Formula  Symmetry  Theory  Result
lead  No. 225  MEAM (force field)  cell volume 121.3 Å³; number of atoms in the cell 4
Hf2LuNaO4F4  No. 121  r2SCAN meta-GGA  cell volume 281.0 Å³; number of formula units Z 2
thulium sulfide (Tm15S22)  No. 12  r2SCAN meta-GGA  cell volume (74 atoms) 1642 Å³; volume per atom 22.19 Å³
VHF4  No. 12  r2SCAN meta-GGA  cell volume (Z = 2) 151.6 Å³; volume per atom 12.63 Å³
neodymium rhenium boride (NdRe2B2)  No. 70  GGA-PBE  cell volume (40 atoms) 622.4 Å³
Al5Bi2AsSe3  Pmm2  MS1  cell volume 314.5 Å³; number of atoms in the cell 11
magnesium cadmium mercury selenide (Mg3Cd2HgSe6)  No. 156  r2SCAN+SOC  cell volume (12 atoms) 331.7 Å³
manganese cobalt iridium germanide (MnCoIrGe)  No. 131  r2SCAN meta-GGA  cell volume 104.1 Å³; number of formula units Z 2
CoRu2B2  P4/mbm  r2SCAN meta-GGA  cell volume (10 atoms) 96.30 Å³
Al3In4As2Sb5  No. 160  GGA-PBEsol  cell volume (hexagonal axes) 1275 Å³; number of formula units Z 3
CoLa8BaSi6O26  No. 143  r2SCAN meta-GGA  cell volume 579.6 Å³; number of formula units Z 1; volume per atom 13.80 Å³
calcium diazenide  No. 15  r2SCAN meta-GGA  cell volume 154.1 Å³; number of atoms in the cell 12
intermetallic Hf3Ti3Ru4Ir2  No. 123  HSE06 hybrid DFT  cell volume 188.9 Å³; number of formula units Z 1; volume per atom 15.74 Å³
ordered Ba0.25Sr0.5Ca0.25S  No. 65  r2SCAN meta-GGA  cell volume 444.5 Å³; number of atoms in the cell 16
ZrGaAl2  P4/mmm  vdW-DF2  cell volume (Z = 1) 73.22 Å³
niobium molybdenum nitride (NbMoN)  No. 129  GGA-PBEsol  cell volume 73.06 Å³; number of formula units Z 2
KSbTe2  No. 160  GGA-PBEsol  cell volume (hexagonal axes) 418.7 Å³; number of atoms in the cell 12
beryllium copper zirconium sulfide (BeCu2ZrS4)  No. 42  HSE06 hybrid DFT  cell volume 594.1 Å³; number of atoms in the cell 32; volume per atom 18.57 Å³
maricite sodium iron phosphate  -  r2SCAN+U  cell volume (28 atoms) 310.8 Å³
intermetallic Pd4Au3  No. 71  r2SCAN meta-GGA  cell volume 223.9 Å³; number of formula units Z 2
ScZrS  P4/nmm  GGA-PBEsol  cell volume 117.3 Å³; number of atoms in the cell 6
K2BaSiSe4  I-42m  PBEsol+D3  cell volume (Z = 2) 497.1 Å³
Cd3S2Se  No. 160  r2SCAN meta-GGA  cell volume (hexagonal axes, Z = 3) 477.2 Å³
MnCu2Sr2O2Se2  No. 139  r2SCAN meta-GGA  cell volume (18 atoms) 308.2 Å³; volume per atom 17.12 Å³